First-principles data

r²SCAN predicts that tetragonal Zn3Sb2 (#113) has a colour CIELAB (L*) of 77, a colour CIELAB (a*) of -2, a colour CIELAB (b*) of -3 and a colour CIELAB (C*) of 3.
r²SCAN gives tetragonal Y2Pt4Zn3Ga (#115) a colour CIELAB (L*) of 81, a colour CIELAB (a*) of -1, a colour CIELAB (b*) of 14 and a colour CIELAB (C*) of 14.
r²SCAN predicts that monoclinic Mg8Ir2Zn (#12) has a colour CIELAB (L*) of 84, a colour CIELAB (a*) of -1, a colour CIELAB (b*) of 2 and a colour CIELAB (C*) of 2.
r²SCAN gives CaAg5In2 (Immm) a colour CIELAB (L*) of 90, a colour CIELAB (a*) of -1, a colour CIELAB (b*) of 12 and a colour CIELAB (C*) of 12.